r2SCAN meta-GGA run on Mo1 O6 Ru1 Sc1 [No. 59] finished: formation energy = -2.28 eV/atom
r²SCAN+U run on Ba1 Cl1 Co1 O2 [No. 63] finished: average electron effective mass = 2.00 m₀
r²SCAN+rVV10 run on O2 P1 [No. 14] finished: calculated lowest direct band-gap energy E_dir = 5.201 eV
r2SCAN meta-GGA run on Li1 Se8 Sr4 Tm3 [No. 166] finished: unscreened plasma frequency = 3.3 eV, RMS Fermi speed = 0.69 ×10⁶ m/s, spin-summed density of states at the Fermi energy = 0.23 per eV per atom, λ_ep = 0.22, electron–phonon transport coupling constant λ_tr = 0.28, phonon energy at which the cumulative transport electron-phonon coupling reaches half its total = 14 meV
r²SCAN with hybrid band edges run on P0.6Zr0.4O2.3–WS2 monolayer interface (remark: a learned potential made the glass; this method failed its lab check) finished: conduction-band edge of P0.6Zr0.4O2.3 above that of WS2 = 1.381 eV, valence-band edge of WS2 above that of P0.6Zr0.4O2.3 = 4.11 eV
PET-OMat-S (machine-learned potential) run on Au8 Rh1 [No. 139], +1.5% [001] uniaxial strain finished: volume per atom = 17.5 Å³ per atom
r2SCAN meta-GGA run on Fe1 Ge1 Mo1 [No. 216], for T = 600 K finished: frequency ω at which the normalized cumulative κ_L of 100 nm grains reaches 50% = 152 cm⁻¹, frequency ω at which the normalized cumulative κ_L of 100 nm grains reaches 90% = 233 cm⁻¹
r²SCAN+rVV10 run on As1 Ge1 P1 [No. 4] finished: average on-site harmonic force constant for germanium = 199 N/m, average on-site harmonic force constant for arsenic = 155 N/m, average on-site harmonic force constant for phosphorus = 166 N/m